- Cu₂CdGeSTe₃ in Cm: MACE-MPA-0 (machine-learned potential) unit-cell volume (Z = 2) 436.4 Å³
- Ta₄MoFe₃ intermetallic in I4/mmm: DFT (PBEsol) unit-cell volume (32 atoms) 463.5 Å³, volume per atom 14.48 Å³
- pyrochlore Y₂Hf₂O₇: MACE-MPA-0 (machine-learned potential) unit-cell volume (Z = 8) 1164 Å³
- LaPd₂Al intermetallic in R3̄m: TM unit-cell volume (hexagonal axes) 245.1 Å³, number of formula units Z 3
- Lu₂CoIn intermetallic in Fm3̄m: DFT (r2SCAN) unit-cell volume (16 atoms) 347.5 Å³, volume per atom 21.72 Å³
- Y₂SeSTe in Imm2: DFT (r2SCAN) unit-cell volume 312.6 Å³, number of atoms in the cell 10, volume per atom 31.26 Å³
- Hf₃Zr₃C (hafnium zirconium carbide) in P1: PET-MAD-S 1.6 (machine-learned potential) unit-cell volume 145.2 Å³, number of formula units Z 1
- ZnO (zinc oxide) in P4₂/mnm: WC unit-cell volume (8 atoms) 98.79 Å³